Simulation summary

DFT-r2SCAN predicts that CaRhIr2B2 (Cmmm) has a zz component of the B electric-field-gradient tensor in its principal axis system of -0.17 ×10²¹ V/m², an absolute value of eQV_zz/h at the boron nucleus of 0.170 MHz and a B NQR frequency ν_NQR (highest line) of 0.085 MHz.
DFT-r2SCAN predicts that AcH3F6 (No. 160) has a zz component of the Ac electric-field-gradient tensor in its principal axis system of -19.6 ×10²¹ V/m², a quadrupole asymmetry parameter for actinium of 0.00, a zz component of the H electric-field-gradient tensor in its principal axis system of 1.53 ×10²¹ V/m², a quadrupole asymmetry parameter for hydrogen of 0.05, an absolute value of eQV_zz/h at the hydrogen nucleus of 0.106 MHz and a H NQR frequency ν_NQR (highest line) of 0.081 MHz.
DFT-r2SCAN gives Zn5Cu2La5 (No. 12) a zz component of the Cu electric-field-gradient tensor in its principal axis system of 6.14 ×10²¹ V/m², a quadrupole asymmetry parameter for copper of 0.13, an absolute value of eQV_zz/h at the copper nucleus of 32.7 MHz and a Cu NQR frequency ν_NQR (highest line) of 16.4 MHz.
r2SCAN+U gives CrGeNbO6 (No. 102) a zz component of the Cr electric-field-gradient tensor in its principal axis system of 0.61 ×10²¹ V/m², a quadrupole asymmetry parameter for chromium of 0.58, an absolute value of eQV_zz/h at the chromium nucleus of 2.20 MHz, a Cr NQR frequency ν_NQR (highest line) of 1.16 MHz, a zz component of the Ge electric-field-gradient tensor in its principal axis system of 2.88 ×10²¹ V/m² and a quadrupole asymmetry parameter for germanium of 0.74.
DFT-r2SCAN gives Ba3Ga2Ge4O14 (P321) a zz component of the Ba electric-field-gradient tensor in its principal axis system of 16.0 ×10²¹ V/m², a quadrupole asymmetry parameter for barium of 0.96, an absolute value of eQV_zz/h at the barium nucleus of 91.2 MHz, a Ba NQR frequency ν_NQR (highest line) of 52.1 MHz, a zz component of the Ga electric-field-gradient tensor in its principal axis system of -7.17 ×10²¹ V/m² and a quadrupole asymmetry parameter for gallium of 0.00.
DFT-r2SCAN gives RhRuSrSb2 (No. 119) a zz component of the Sr electric-field-gradient tensor in its principal axis system of -2.72 ×10²¹ V/m², a quadrupole asymmetry parameter for strontium of 0.00, an absolute value of eQV_zz/h at the strontium nucleus of 20.0 MHz, a Sr NQR frequency ν_NQR (highest line) of 3.34 MHz, a zz component of the Ru electric-field-gradient tensor in its principal axis system of -2.97 ×10²¹ V/m² and a quadrupole asymmetry parameter for ruthenium of 0.00.
r2SCAN+rVV10 gives Ba2MnHfSe5 (Cmc21) a zz component of the Mn electric-field-gradient tensor in its principal axis system of 5.07 ×10²¹ V/m², a quadrupole asymmetry parameter for manganese of 0.49, an absolute value of eQV_zz/h at the manganese nucleus of 40.5 MHz, a Mn NQR frequency ν_NQR (highest line) of 11.6 MHz, a zz component of the Hf electric-field-gradient tensor in its principal axis system of -19.2 ×10²¹ V/m² and a quadrupole asymmetry parameter for hafnium of 0.41.
DFT-r2SCAN predicts that Ir2CoScB2 (No. 65) has a zz component of the Sc electric-field-gradient tensor in its principal axis system of -1.74 ×10²¹ V/m², a quadrupole asymmetry parameter for scandium of 0.28, an absolute value of eQV_zz/h at the scandium nucleus of 9.24 MHz, a Sc NQR frequency ν_NQR (highest line) of 1.96 MHz and a zz component of the Co electric-field-gradient tensor in its principal axis system of -0.47 ×10²¹ V/m².
r2SCAN+rVV10 predicts that C36H34O2 (No. 2) has a zz component of the O electric-field-gradient tensor in its principal axis system of 17.0 ×10²¹ V/m², a quadrupole asymmetry parameter for oxygen of 0.71, an absolute value of eQV_zz/h at the oxygen nucleus of 10.6 MHz and an O NQR frequency ν_NQR (highest line) of 2.93 MHz.
DFT-r2SCAN gives Zn3Zr2Y (No. 123) a zz component of the Y electric-field-gradient tensor in its principal axis system of -5.14 ×10²¹ V/m², a quadrupole asymmetry parameter for yttrium of 0.00, a zz component of the Zr electric-field-gradient tensor in its principal axis system of 2.21 ×10²¹ V/m², a quadrupole asymmetry parameter for zirconium of 0.00, an absolute value of eQV_zz/h at the zirconium nucleus of 9.41 MHz and a Zr NQR frequency ν_NQR (highest line) of 2.82 MHz.
DFT-r2SCAN predicts that NiYCa (No. 63) has a zz component of the Ca electric-field-gradient tensor in its principal axis system of 1.42 ×10²¹ V/m², a quadrupole asymmetry parameter for calcium of 0.76, an absolute value of eQV_zz/h at the calcium nucleus of 1.40 MHz, a Ca NQR frequency ν_NQR (highest line) of 0.281 MHz, a zz component of the Y electric-field-gradient tensor in its principal axis system of 4.48 ×10²¹ V/m² and a quadrupole asymmetry parameter for yttrium of 0.43.
DFT-r2SCAN predicts that PbNa4O4 (No. 2) has a zz component of the Pb electric-field-gradient tensor in its principal axis system of -13.2 ×10²¹ V/m² and a quadrupole asymmetry parameter for lead of 0.26.
DFT-r2SCAN predicts that Cu2BiGdO2Se2 (No. 99) has a zz component of the Gd electric-field-gradient tensor in its principal axis system of 9.80 ×10²¹ V/m², a quadrupole asymmetry parameter for gadolinium of 0.00, an absolute value of eQV_zz/h at the gadolinium nucleus of 301 MHz, a Gd NQR frequency ν_NQR (highest line) of 150 MHz, a zz component of the Bi electric-field-gradient tensor in its principal axis system of -13.1 ×10²¹ V/m² and a quadrupole asymmetry parameter for bismuth of 0.00.
DFT-r2SCAN gives NiFeNb4 (No. 124) a zz component of the Ni electric-field-gradient tensor in its principal axis system of 2.10 ×10²¹ V/m², a quadrupole asymmetry parameter for nickel of 0.00, an absolute value of eQV_zz/h at the nickel nucleus of 8.23 MHz and a Ni NQR frequency ν_NQR (highest line) of 4.12 MHz.
DFT-r2SCAN gives Y3AsP2 (I4/mmm) a zz component of the As electric-field-gradient tensor in its principal axis system of 0.86 ×10²¹ V/m², a quadrupole asymmetry parameter for arsenic of 0.00, an absolute value of eQV_zz/h at the arsenic nucleus of 6.46 MHz, an As NQR frequency ν_NQR (highest line) of 3.23 MHz, a zz component of the P electric-field-gradient tensor in its principal axis system of -0.23 ×10²¹ V/m² and a quadrupole asymmetry parameter for phosphorus of 0.00.
r2SCAN+U gives Na2CoC2O6 (No. 2) a zz component of the Na electric-field-gradient tensor in its principal axis system of 0.035 ×10²¹ V/m², a quadrupole asymmetry parameter for sodium of 0.73, an absolute value of eQV_zz/h at the sodium nucleus of 0.088 MHz, a Na NQR frequency ν_NQR (highest line) of 0.048 MHz, a zz component of the Co electric-field-gradient tensor in its principal axis system of 9.31 ×10²¹ V/m² and a quadrupole asymmetry parameter for cobalt of 0.40.
r2SCAN+rVV10 predicts that As2Se2S (R3m) has a zz component of the S electric-field-gradient tensor in its principal axis system of -5.31 ×10²¹ V/m², a quadrupole asymmetry parameter for sulfur of 0.00, an absolute value of eQV_zz/h at the sulfur nucleus of 8.92 MHz and a S NQR frequency ν_NQR (highest line) of 4.46 MHz.
DFT-r2SCAN predicts that Y3Mg3RhPdCu (P-6) has a zz component of the Rh electric-field-gradient tensor in its principal axis system of 8.90 ×10²¹ V/m², a quadrupole asymmetry parameter for rhodium of 0.00, a zz component of the Pd electric-field-gradient tensor in its principal axis system of 6.36 ×10²¹ V/m², a quadrupole asymmetry parameter for palladium of 0.00, an absolute value of eQV_zz/h at the palladium nucleus of 101 MHz and a Pd NQR frequency ν_NQR (highest line) of 30.4 MHz.
DFT-r2SCAN gives ordered Zr0.5Ti0.5 (No. 51) a zz component of the Zr electric-field-gradient tensor in its principal axis system of 5.04 ×10²¹ V/m², a quadrupole asymmetry parameter for zirconium of 0.38, an absolute value of eQV_zz/h at the zirconium nucleus of 21.5 MHz, a Zr NQR frequency ν_NQR (highest line) of 6.27 MHz, a zz component of the Ti electric-field-gradient tensor in its principal axis system of 1.65 ×10²¹ V/m² and a quadrupole asymmetry parameter for titanium of 0.07.
r2SCAN+rVV10 predicts that Bi6CaBa3Se13 (No. 11) has a zz component of the Ca electric-field-gradient tensor in its principal axis system of 0.87 ×10²¹ V/m², a quadrupole asymmetry parameter for calcium of 0.36, an absolute value of eQV_zz/h at the calcium nucleus of 0.857 MHz and a Ca NQR frequency ν_NQR (highest line) of 0.181 MHz.
DFT-r2SCAN gives Mg2In3Sn4 (C2/m) a zz component of the Mg electric-field-gradient tensor in its principal axis system of -1.56 ×10²¹ V/m², a quadrupole asymmetry parameter for magnesium of 0.56, an absolute value of eQV_zz/h at the magnesium nucleus of 7.51 MHz and a Mg NQR frequency ν_NQR (highest line) of 2.13 MHz.
DFT-r2SCAN predicts that PdIrNi2 (No. 47) has a zz component of the Ni electric-field-gradient tensor in its principal axis system of 1.70 ×10²¹ V/m², a quadrupole asymmetry parameter for nickel of 0.33, an absolute value of eQV_zz/h at the nickel nucleus of 6.67 MHz, a Ni NQR frequency ν_NQR (highest line) of 3.39 MHz and a zz component of the Pd electric-field-gradient tensor in its principal axis system of 1.46 ×10²¹ V/m².
DFT-r2SCAN gives W2Zn2SrBa3O12 (No. 160) a zz component of the Sr electric-field-gradient tensor in its principal axis system of -0.89 ×10²¹ V/m², a quadrupole asymmetry parameter for strontium of 0.00, an absolute value of eQV_zz/h at the strontium nucleus of 6.58 MHz and a Sr NQR frequency ν_NQR (highest line) of 1.10 MHz.
r2SCAN+rVV10 gives BiBa3As (No. 14) a zz component of the Bi electric-field-gradient tensor in its principal axis system of -8.43 ×10²¹ V/m², a quadrupole asymmetry parameter for bismuth of 0.64, an absolute value of eQV_zz/h at the bismuth nucleus of 86.0 MHz, a Bi NQR frequency ν_NQR (highest line) of 13.9 MHz, a zz component of the As electric-field-gradient tensor in its principal axis system of 5.03 ×10²¹ V/m² and a quadrupole asymmetry parameter for arsenic of 0.67.